| Crystal | Space group | Functional | Result |
|---|---|---|---|
| ErVO3 | Pnma | r2SCAN+U shifted to the HSE06 gap | long-wavelength index of refraction 2.12; optical dielectric constant 4.50; real refractive index (589 nm) 2.18 |
| PaBa3K4O8 | C2/m, #12 | r2SCAN shifted to the HSE06 gap | long-wavelength index of refraction 2.11; optical dielectric constant 4.47; Δn(λ → ∞) 0.790; Δn(589 nm) 0.618; optical absorption edge at 1 μm⁻¹ (direct transitions only) 1.30 eV; calculated absorption edge offset above E_g 0.05 eV |
| YLa2Rb3Se6 | C2/m, #12 | r2SCAN+rVV10 shifted to the HSE06 gap | long-wavelength index of refraction 2.23; optical dielectric constant 4.98; real refractive index (589 nm) 2.37; Δn(λ → ∞) 0.111; Δn(589 nm) 0.149; Abbe coefficient 11 |
| Mg(ClO3)2·6H2O | P21/c, #14 | r2SCAN+rVV10 shifted to the HSE06 gap | long-wavelength index of refraction 1.52; optical dielectric constant 2.32; real refractive index (589 nm) 1.53; Δn(λ → ∞) 0.110; Δn(589 nm) 0.115; Abbe coefficient 63 |
| K3OsO6H2 | P21/m, #11 | r2SCAN shifted to the HSE06 gap | long-wavelength index of refraction 1.86; optical dielectric constant 3.47; real refractive index (589 nm) 2.03; Δn(λ → ∞) 0.150; Δn(589 nm) 0.259; optical absorption edge at 1 μm⁻¹ (direct transitions only) 2.17 eV |
| VK2FrO4 | I-42m, #121 | r2SCAN+U shifted to the HSE06 gap | long-wavelength index of refraction 1.75; optical dielectric constant 3.07; real refractive index (589 nm) 1.79; Δn(λ → ∞) 0.011; Δn(589 nm) 0.012; Abbe coefficient 32 |
| HfInCuTe2S | Cmcm, #63 | r2SCAN shifted to the HSE06 gap | long-wavelength index of refraction 4.06; optical dielectric constant 16.5; real refractive index (589 nm) 4.60; Δn(λ → ∞) 0.610; Δn(589 nm) 1.198; optical absorption edge at 1 μm⁻¹ (direct transitions only) 0.84 eV |
| NpLaK2Te4 | P2/m, #10 | r2SCAN+rVV10 shifted to the HSE06 gap | long-wavelength index of refraction 2.46; optical dielectric constant 6.07; real refractive index (589 nm) 2.90; Δn(λ → ∞) 0.249; Δn(589 nm) 0.666; optical absorption edge at 1 μm⁻¹ (direct transitions only) 1.86 eV |
| SnMgBa | P63/mmc, #194 | r2SCAN shifted to the HSE06 gap | long-wavelength index of refraction 4.28; optical dielectric constant 18.3; real refractive index (589 nm) 3.19; Δn(λ → ∞) 0.012; Δn(589 nm) 0.535; optical absorption edge at 1 μm⁻¹ (direct transitions only) 0.56 eV |
| AuGdNd2O6 | P-1, #2 | r2SCAN shifted to the HSE06 gap | long-wavelength index of refraction 2.12; optical dielectric constant 4.50; real refractive index (589 nm) 2.18; Δn(λ → ∞) 0.237; Δn(589 nm) 0.279; Abbe coefficient 25 |
| Ta2CaLi2O7 | I4/mmm, #139 | r2SCAN shifted to the HSE06 gap | long-wavelength index of refraction 1.99; optical dielectric constant 3.97; real refractive index (589 nm) 2.04; Δn(λ → ∞) 0.032; Δn(589 nm) 0.030; Abbe coefficient 32 |
| InTbBa3S6 | R-3c, #167 | r2SCAN+rVV10 shifted to the HSE06 gap | long-wavelength index of refraction 2.33; optical dielectric constant 5.43; real refractive index (589 nm) 2.45; Δn(λ → ∞) 0.086; Δn(589 nm) 0.113; Abbe coefficient 15 |